According to r2SCAN with HSE06 band edges, largely disordered PbZr on amorphous HfO2 with 2 O/nm² between them (remark: a learned potential made the glass; doubtful) has a p-type Schottky barrier height of 4.303 eV. According to r2SCAN with hybrid band edges, amorphous Sc0.9Sr0.1O1.45 on 4H-SiC (remark: a learned potential made the glass) has a valence band offset (barrier for holes) of 2.19 eV. At the r2SCAN with HSE06 band edges level, a crystalline HfNb gate on a-HfO2, interfacial oxygen 2 nm⁻² (remark: a learned potential made the glass; doubtful) shows a p-type Schottky barrier height of 4.266 eV. According to r2SCAN with HSE06 band edges, a crystalline MoNi gate on a-ZrO2, interfacial oxygen 2 nm⁻² (remark: a learned potential made the glass; doubtful) has a p-type Schottky barrier height of 3.649 eV. At the r2SCAN with HSE06 band edges level, an Os3Al gate on a-HfO2 (remark: a learned potential made the glass; doubtful) shows a p-type Schottky barrier height of 3.829 eV. According to r2SCAN with HSE06 band edges, a Mn3Ti gate on a-HfO2 (remark: a learned potential made the glass; doubtful) has a p-type Schottky barrier height of 4.087 eV. At the r2SCAN with HSE06 band edges level, a largely disordered NiSr gate on a-HfSiO4, interfacial oxygen 7 nm⁻² (remark: a learned potential made the glass; doubtful) shows a p-type Schottky barrier height of 5.035 eV. At the r2SCAN with HSE06 band edges level, a Ga3Ta gate on a-HfSiO4 (remark: a learned potential made the glass; doubtful) shows a p-type Schottky barrier height of 4.577 eV.